Q: What does DFT (r2SCAN) give for amorphous Co34Fe29B24Ta13 (remark: a learned potential made the glass; this method failed its lab check)?
A: The lattice thermal conductivity at room temperature is 0.64 W m-1 K-1.